Computed values

* TaRhNi (P63/mmc, hexagonal): DFT-PBEsol conventional cell volume 81.95 Å³, number of formula units Z 2
* TiNb (Fd-3m, cubic): HSE12s conventional cell volume (Z = 8) 280.6 Å³, volume per atom 17.54 Å³
* Ba3Sr2Sc4NbO13 (P4/mmm): DFT (r2SCAN) unit cell volume (46 atoms) 669.8 Å³
* titanium orthosilicate (TiSiO4) (F-43m, cubic): DFT (r2SCAN) volume of the unit cell 491.0 Å³, number of formula units Z 4
* zinc-blende CdS (F-43m): DFT (r2SCAN) conventional cell volume 203.6 Å³, number of formula units Z 4, volume per atom 25.45 Å³
* Ti4VSi3 (I4/mcm, tetragonal): r2SCAN+rVV10 unit cell volume (Z = 4) 466.2 Å³
* Mg2Zn2S3Te (R3m, rhombohedral): DFT (LDA) unit-cell volume (hexagonal axes, 24 atoms) 537.1 Å³
* calcium iodide (CaI2) (P-3m1, trigonal): r2SCAN+rVV10 volume of the unit cell 120.5 Å³, number of atoms in the cell 3
* HgMoO4 (P2/c): PET-OMat-S (machine-learned potential) unit cell volume 163.3 Å³, number of formula units Z 2
* CoInIrS4 (I-42d, tetragonal): r2SCAN+rVV10 unit cell volume 2108 Å³, number of atoms in the cell 112, volume per atom 18.82 Å³
* C8H8FNO (Cc, monoclinic): r2SCAN+rVV10 volume of the unit cell (76 atoms) 715.9 Å³
* lithium aluminate (LiAlO2) (R3m, rhombohedral): DFT (r2SCAN) conventional cell volume (hexagonal axes) 120.1 Å³, number of formula units Z 3
* LiFeHf2O6 (Amm2, orthorhombic): DFT-PBEsol (remark: not the ground state) conventional cell volume 267.5 Å³, number of atoms in the cell 20
* BiNbTe4 (Pmn21, orthorhombic): DFT-PBEsol unit-cell volume 363.0 Å³, number of formula units Z 2
* CuAsSe (P-3m1, trigonal): DFT (LDA) volume of the conventional unit cell 127.6 Å³, number of atoms in the cell 6
* Li6LaAs3 (R3m): r2SCANh cell volume (hexagonal axes, Z = 3) 563.1 Å³, volume per atom 18.77 Å³
* ZrSi3O8 (C2, monoclinic): DFT-PBEsol unit cell volume (Z = 2) 430.7 Å³
* CaMg3Se4 (Pm-3m, cubic): DFT (LDA) unit cell volume (Z = 1) 170.0 Å³, volume per atom 21.25 Å³
* Fe7Ni2 (P-3m1, trigonal): DFT (r2SCAN) unit cell volume 104.2 Å³, number of formula units Z 1
* Rb2InGe4As7 (Cm, monoclinic): r2SCAN+rVV10 unit-cell volume 770.3 Å³, number of formula units Z 2
* NaCaLaCl6 (P-31c, trigonal): r2SCAN+rVV10 cell volume V 514.6 Å³, number of atoms in the cell 18, volume per atom 28.59 Å³
* proustite silver thioarsenite: DFT (LDA) volume of the unit cell (hexagonal axes, Z = 6) 809.6 Å³, volume per atom 19.28 Å³
* NiCu3 (I4/mmm, tetragonal): DFT (r2SCAN) cell volume (16 atoms) 178.5 Å³
* TaW3Se5Te3 (P3m1): rVV10 unit-cell volume (12 atoms) 284.1 Å³
* Si2GeSn (P3m1, trigonal): DFT (r2SCAN) unit-cell volume 96.84 Å³, number of atoms in the cell 4
* YCu3Ge (P4mm, tetragonal): PET-MAD-S 1.6 (machine-learned potential) volume of the conventional unit cell (5 atoms) 81.05 Å³
* MgCd2HgSe4 (Pmm2, orthorhombic): MACE-MPA-0 (machine-learned potential) cell volume 237.3 Å³, number of atoms in the cell 8
* LiCuP2S6 (P42/m, tetragonal): DFT (r2SCAN) conventional cell volume (Z = 2) 444.2 Å³, volume per atom 22.21 Å³
* Ga5NP4 (I-4, tetragonal): hybrid DFT (HSE06) unit-cell volume (Z = 2) 363.0 Å³
* Re3Ru2OsB9 (R3m, rhombohedral): DFT (r2SCAN) unit-cell volume (hexagonal axes, 45 atoms) 428.4 Å³
* chromium(III) sulfate (Cr2(SO4)3) (R-3, rhombohedral): optB88-vdW unit cell volume (hexagonal axes) 1266 Å³, number of atoms in the cell 102, volume per atom 12.41 Å³
* sulfur (S) (P3221, trigonal): PET-OMat-S+D3(BJ) (machine-learned potential) (remark: doubtful: it relaxed to a cell whose proportions differ from the given one's by over 8%) unit cell volume (9 atoms) 209.9 Å³